Calculated properties

We ran r2SCAN+rVV10 on Ba7Bi2O2Zn (No. 139) and found that its Vzz(Zn) is 1.94 ×10²¹ V/m², its η of the EFG at Zn is 0.00, its modulus of the zinc nuclear quadrupole coupling e²Qq/h is 5.72 MHz, its frequency of the uppermost Zn NQR line is 1.71 MHz, its Vzz(Bi) is -11.3 ×10²¹ V/m² and its η of the EFG at Bi is 0.00. We ran HSE06+D3 on AgScS2 (R3m) and found that its calculated smallest valence-to-conduction band separation at the same k-point is 2.94 eV, its calculated Eg^SOC is 2.05 eV, its calculated density is 4.51 g/cm³ and its decomposition energy (negative if stable) is 21 meV/atom. When O7Ti2Zn3 (No. 36) is calculated with r2SCAN shifted to the HSE06 gap, the E_onset (direct absorption, α = 1/μm) is 4.33 eV, the calculated offset of the absorption onset above the band gap is 0.08 eV, the E_onset (direct absorption, α = 10/μm) is 4.46 eV, the absorption coefficient at 589 nm from direct transitions is 0.00 per μm and the ideal solar conversion efficiency of a 0.5 micron thick PV cell without phonon-assisted absorption is 0.0 %. In experiments on FeCo2Al (Fm-3m), the saturation moment per atom is 1.24 μB (Heusler). We ran SCAN on FeCo2Al (Fm-3m) and found that its total magnetic moment per atom is 1.25 μB per atom. We ran r2SCAN on AlCo8Ga3Mn4 (No. 166) and found that its volume per atom is 11.6 Å^3/atom. We ran HSE06 on CaLaRu2Sn2 (P4mm) and found that its density of states within about 0.4 eV of the Fermi energy is 0.422 states/eV per atom. When B2K3O12Ta3 (No. 189) (absolute temperature 300 K) is calculated with r2SCAN, the median mean free path Λ of thermal energy carriers is 3.4 nm, the median vg of heat-carrying phonons is 3.4 km s⁻¹ and the thermal-conductivity-weighted median phonon lifetime is 1.1 ps. When As2O12Zn7 (No. 74) is calculated with r2SCAN with spin–orbit coupling, the valence-band spin splitting Δv is 0.00 meV, the valence-band linear Rashba/Dresselhaus spin-splitting coefficient is 0.00 eV Å, the spin-splitting energy ΔE (CB) is 0.00 meV and the spin-splitting coefficient αCB is 0.00 eV Å. When Ag2GeSe4Sr (No. 23) is calculated with the study of doping limits (r2SCAN, against HSE06's band edges), the n-type doping limit (E_CBM − EF) is 0.80 eV and the lowest Fermi level attainable by p-type doping, referenced to the VBM is -1.18 eV. When NTiZr3 (No. 221) is calculated with r2SCAN, the zirconium 4d occupation number per atom is 2.9, the centroid of the occupied Zr 4d PDOS (EF = 0) is -1.74 eV, the titanium 3d occupation number per atom is 2.7, the centroid of the occupied Ti 3d PDOS (EF = 0) is -0.91 eV, the nitrogen 2p occupation number per atom is 4.1 and the centroid of the occupied N 2p PDOS (EF = 0) is -4.64 eV. We ran LDA on SeTe (No. 5) and found that its volume per atom is 26.9 Å^3/atom. We ran r2SCAN+U on Li2NiMn2TiO8 (C2/m) and found that its E_hull is 30 meV/atom and its calculated density is 4.24 g/cm³. When a H interstitial in 2-manganese tetraphosphide (No. 2) (optimal growth conditions for forming the defect) is calculated with r2SCAN with HSE06 band edges, the defect formation energy E^f for a mid-gap Fermi level is 1.49 eV. We ran r2SCAN on YCoSn2 (P-1) and found that its mean Bader effective charge QB of Y is 1.66 e, its mean Bader effective charge QB of Co is -0.68 e and its mean Bader effective charge QB of Sn is -0.49 e. We ran r2SCAN on ScAlCO (P63mc) and found that its root-mean-square displacement of scandium along the c axis at 298 K is 0.067 angstrom, its u_rms,⊥c(Sc, 298 K) is 0.058 angstrom, its root-mean-square displacement of aluminum along the c axis at 298 K is 0.053 angstrom, its u_rms,⊥c(Al, 298 K) is 0.061 angstrom, its root-mean-square displacement of carbon along the c axis at 298 K is 0.066 angstrom and its u_rms,⊥c(C, 298 K) is 0.059 angstrom. We ran PBEsol on ordered Mg0.5Hg0.5S (No. 156) and found that its E_f is -0.79 eV/atom.